Computed values

According to Boltzmann equation in r²SCAN, with Pb's mass set to 52, PbThMo10Re2Se4S12 in P-1, triclinic (temperature: 300, mass of: Pb, mass: 52.0) has a coherence fraction κ_C/(κ_P + κ_C) at room temperature from r2SCAN BTE calculations with one element's mass modified of 11.88 %, a Γ_4ph/Γ_total of heat-carrying phonons at room temperature (r2SCAN, BTE, mass of one element changed) of 13.2 %, a phonon mean free path at 50% cumulative lattice thermal conductivity at room temperature (BTE, r2SCAN, one element's mass changed) of 20.4 nm, a lattice thermal conductivity along the a axis at room temperature from the Boltzmann transport equation in r2SCAN with the atomic mass of one element changed of 1.41 W/(m K), a b-axis lattice thermal conductivity at room temperature (BTE, r2SCAN) with the atomic mass of one element changed of 1.48 W/(m K) and a lattice thermal conductivity along the c axis at room temperature (BTE, r2SCAN, one element's mass modified) of 0.93 W/(m K).